Compound & Space group & Functional & Unit cell volume (hexagonal axes) [Å³] & Number of atoms in the cell \\
\hline
Ga$_{3}$Al$_{2}$N$_{2}$P$_{3}$ & R3m, no. 160 & DFT-r2SCAN & 497.7 & 30 \\